r2SCAN+rVV10 predicts that Tl3CrSe3 in P21/m, no. 11 has a spacing between the uppermost valence band and the next one of like spin of 0.31 eV. DFT (r2SCAN) gives BaMn2P2 in I4/mmm, no. 139 a spacing between the uppermost valence band and the next one of like spin of 0.03 eV. r2SCAN+U predicts that Cs2TlVOF5 in I4mm, no. 107 has a spacing between the uppermost valence band and the next one of like spin of 1.28 eV and a magnitude of the VBM offset between spin channels of 1.32 eV. r2SCAN+rVV10 gives Cs2Li2NpSe4 in C2/m a spacing between the uppermost valence band and the next one of like spin of 0.02 eV. r2SCAN+U gives CaFe2O4 in I41/amd, no. 141 a spacing between the uppermost valence band and the next one of like spin of 0.00 eV. r2SCAN+rVV10 gives Rb2Ag2USe4 in C2/m, no. 12 a spacing between the uppermost valence band and the next one of like spin of 0.33 eV. r2SCAN+U predicts that Ba2FeO4 in P21/c, no. 14 has a spacing between the uppermost valence band and the next one of like spin of 0.00 eV. r2SCAN+U gives LiUIBr4 in C2/m a spacing between the uppermost valence band and the next one of like spin of 0.00 eV. DFT (r2SCAN) predicts that Pr2Cu2O5 in Pbam, no. 55 has a spacing between the uppermost valence band and the next one of like spin of 0.00 eV. r2SCAN+U+rVV10 predicts that NaTlFe2Br8 in C2/m, no. 12 has a spacing between the uppermost valence band and the next one of like spin of 0.01 eV. r2SCAN+rVV10 predicts that Rb2Hg2CrBr4 in I4/mmm, no. 139 has a spacing between the uppermost valence band and the next one of like spin of 0.39 eV. r2SCAN+U predicts that Mg2NbMoO6 in R3, no. 146 has a spacing between the uppermost valence band and the next one of like spin of 0.01 eV. r2SCAN+U gives Cs2LiMnO4 in Cmc21, no. 36 a spacing between the uppermost valence band and the next one of like spin of 0.10 eV. r2SCAN+rVV10 predicts that Ca3ZnP in Pnma, no. 62 has a spacing between the uppermost valence band and the next one of like spin of 0.00 eV. r2SCAN+U+rVV10 predicts that FeI3Cl4 in Imm2, no. 44 has a spacing between the uppermost valence band and the next one of like spin of 0.01 eV. r2SCAN+rVV10 predicts that Cs2NpTe3 in Cmcm, no. 63 has a spacing between the uppermost valence band and the next one of like spin of 0.00 eV. r2SCAN+U predicts that Mn3Sn(PO4)6 in P1 has a spacing between the uppermost valence band and the next one of like spin of 0.01 eV. DFT (r2SCAN) predicts that CoAlCr4S8 in F-43m, no. 216 has a spacing between the uppermost valence band and the next one of like spin of 0.43 eV. r2SCAN+U+rVV10 predicts that MnCl2·2H2O in C2/m, no. 12 has a spacing between the uppermost valence band and the next one of like spin of 0.19 eV. r2SCAN+U predicts that layered Li2MnO3 has a spacing between the uppermost valence band and the next one of like spin of 0.00 eV. DFT (r2SCAN) predicts that Gd2H4S in R-3m, no. 166 has a spacing between the uppermost valence band and the next one of like spin of 1.42 eV. r2SCAN+rVV10 gives NaScPuCl6 in P-31c a spacing between the uppermost valence band and the next one of like spin of 0.00 eV. r2SCAN+rVV10 gives Cs2TcI2Br4 in I4/mmm, no. 139 a spacing between the uppermost valence band and the next one of like spin of 0.00 eV. r2SCAN+U+rVV10 gives NaFeBr4 in P-42c, no. 112 a spacing between the uppermost valence band and the next one of like spin of 0.00 eV. r2SCAN+U gives MgTaV2O6 in P1, no. 1 a spacing between the uppermost valence band and the next one of like spin of 0.05 eV. r2SCAN+U predicts that CuNiCr2O8 in C2/m, no. 12 has a spacing between the uppermost valence band and the next one of like spin of 0.47 eV. DFT (r2SCAN) predicts that Li2TlPuO6 in R3, no. 146 has a spacing between the uppermost valence band and the next one of like spin of 0.06 eV. r2SCAN+U gives YMoO3 in Pnma, no. 62 a spacing between the uppermost valence band and the next one of like spin of 0.00 eV. r2SCAN+U gives Mn2V3O8 in C2/m, no. 12 a spacing between the uppermost valence band and the next one of like spin of 0.01 eV. r2SCAN+U+rVV10 predicts that BaPb2MnCl8 in P2/m has a spacing between the uppermost valence band and the next one of like spin of 0.04 eV. r2SCAN+U predicts that Sr3MnHf2O9 in P-3m1 has a spacing between the uppermost valence band and the next one of like spin of 0.00 eV. r2SCAN+U predicts that Cs2Mn(AsO4)(CO3) in P21/m, no. 11 has a spacing between the uppermost valence band and the next one of like spin of 0.00 eV.